Calculated properties

At the PBEsol level, BiSnHgP (I212121) shows a shear modulus (Hill average) of 10.43 GPa, a Young's modulus (Hill average) of 28.93 GPa, a Poisson's ratio (Hill average) of 0.387, a longitudinal speed of sound in a polycrystal of 2.716 km/s, a transverse speed of sound in a polycrystal of 1.168 km/s and an elastic Debye temperature of 126.0 K.
According to EAM (force field), CoFeTa2Zr2 (P422) ((2+2) SL) (remark: doubtful: it relaxed to a cell whose proportions differ from the given one's by over 8%) has a shear modulus (Hill average) of 49.39 GPa, a Young's modulus (Hill average) of 133.4 GPa, a Poisson's ratio (Hill average) of 0.351, a longitudinal speed of sound in a polycrystal of 4.450 km/s, a transverse speed of sound in a polycrystal of 2.132 km/s and an elastic Debye temperature of 278.8 K.
At the r2SCAN+U and HSE06 level, TaCrSr4O8 (Cmmm) shows a highest polar longitudinal frequency of 769 cm-1.
According to r²SCAN, IrY6Se5 (C2/m) has a reflectance (450 nm) of 25 %, a reflectance (550 nm) of 24 %, a reflectance (633 nm) of 31 % and a reflectance (650 nm) of 33 %.